DFT results

We ran r2SCAN meta-GGA on rhombohedral ScRbP₂O₇ (R3m) and found that its unit cell volume (hexagonal axes) is 497.0 Å³, its number of formula units Z is 3 and its volume per atom is 15.06 Å³.

When scheelite SrWO4 (I41/a) is calculated with GGA-PBEsol, the unit cell volume (24 atoms) is 347.8 Å³.

When YPd (Cmcm) is calculated with HSE06 hybrid DFT, the unit cell volume is 179.3 Å³ and the number of atoms in the cell is 8.

When cubic Ti (Fm3̄m) is calculated with PET-OMat-S (machine-learned potential), the unit-cell volume (4 atoms) is 68.94 Å³.

We ran GGA-PBEsol on chalcopyrite GaCuSe₂ (I4̄2d) and found that its volume of the conventional unit cell (Z = 4) is 343.5 Å³.

When rhombohedral ordered SnS₀.₅Te₀.₅ (R3̄m) is calculated with GGA-PBE, the unit cell volume (hexagonal axes, 12 atoms) is 342.6 Å³.

When monoclinic CdPb₃SSe₃ (Cm) is calculated with r2SCAN meta-GGA, the unit cell volume is 433.7 Å³ and the number of atoms in the cell is 16.

We ran MACE-MPA-0 (machine-learned potential) on theta-Al₂O₃ (C2/m) and found that its unit cell volume is 193.1 Å³ and its number of atoms in the cell is 20.

We ran PET-OMat-S (machine-learned potential) on Sc3WZn2 (P4/mmm) and found that its unit cell volume is 112.8 Å³ and its number of formula units Z is 1.

When Nb2CSe2 (R-3m) is calculated with rev-vdW-DF2, the unit-cell volume (hexagonal axes, Z = 3) is 260.9 Å³.

We ran rVV10 on triclinic C₃₂H₁₆B₂Co₂O₈ (P1̄) and found that its volume of the conventional unit cell is 1375 Å³, its number of formula units Z is 2 and its volume per atom is 11.46 Å³.

When orthorhombic FeZrHf₂ (Cmcm) is calculated with r2SCAN meta-GGA, the unit-cell volume (Z = 4) is 314.7 Å³.

We ran GGA-PBE on C15 HfZn2 (Fd-3m) and found that its unit cell volume is 396.4 Å³ and its number of formula units Z is 8.

When NaBaVS4 (Ama2) is calculated with GGA-PBE, the volume of the conventional unit cell (28 atoms) is 770.6 Å³.

When trigonal BeO₂H₂ (P3₁) is calculated with r2SCAN meta-GGA, the cell volume V is 107.0 Å³ and the number of atoms in the cell is 15.

When Ba3FeTa2O9 (P-3m1) is calculated with GGA-PBEsol, the unit-cell volume is 201.3 Å³ and the number of atoms in the cell is 15.

When GeSi2C3 (I-4m2) is calculated with GGA-PBE, the volume of the conventional unit cell (12 atoms) is 133.5 Å³ and the volume per atom is 11.13 Å³.

When tetragonal CSi₁₁ (P4̄m2) is calculated with GFN1-xTB (tight binding), the unit cell volume is 237.8 Å³ and the number of atoms in the cell is 12.

When rhombohedral TaTiC₂ (R3̄m) is calculated with PET-OMAD-S (machine-learned potential), the cell volume (hexagonal axes, Z = 3) is 125.0 Å³.

When MgZrNi4 (F-43m) is calculated with r2SCAN meta-GGA, the volume of the unit cell is 314.9 Å³, the number of atoms in the cell is 24 and the volume per atom is 13.12 Å³.

When monoclinic Zn₃Sb₆Se₂S (Cm) is calculated with r2SCAN+D3(BJ), the cell volume is 676.4 Å³ and the number of formula units Z is 2.

When orthorhombic GeSe is calculated with optB86b-vdW, the unit cell volume (Z = 4) is 185.8 Å³.

When Ti2CuCd (P4/mmm) is calculated with r2SCAN meta-GGA, the unit-cell volume (Z = 1) is 65.80 Å³.

When rhombohedral TlSbO₃ (R3m) is calculated with r2SCAN+rVV10, the cell volume V (hexagonal axes, 60 atoms) is 877.2 Å³.

We ran r2SCAN meta-GGA on orthorhombic AgCa (Cmcm) and found that its cell volume (8 atoms) is 215.1 Å³.

When rhombohedral PtCdF₆ (R3̄) is calculated with GGA-PBE, the unit-cell volume (hexagonal axes, 24 atoms) is 363.8 Å³.

When orthorhombic TaW₂Nb (Immm) is calculated with HSE06 hybrid DFT, the unit cell volume is 133.3 Å³, the number of formula units Z is 2 and the volume per atom is 16.66 Å³.

When orthorhombic FeLaSrO₄ (Cmcm) is calculated with GGA-PBE, the unit-cell volume (Z = 4) is 379.5 Å³.

We ran r2SCAN meta-GGA on cubic MoV (Fd3̄m) and found that its unit cell volume (Z = 8) is 230.1 Å³.

We ran GGA-PBEsol on KMg4Bi3 (R-3m) and found that its volume of the conventional unit cell (hexagonal axes) is 760.6 Å³ and its number of atoms in the cell is 24.

When orthorhombic Ni₃Ru₃CuMo (Pmm2) is calculated with vdW-DF2, the conventional cell volume is 111.8 Å³ and the number of atoms in the cell is 8.

When Li5SbO5 (C2/m) is calculated with r2SCAN meta-GGA, the unit cell volume is 213.2 Å³ and the number of atoms in the cell is 22.